The 121Sb Mössbauer parameters of Ni₂TaSb₂ (space group Pnma) was studied in r²SCAN+rVV10, where its mean isomer shift against InSb equals -2.20 mm/s.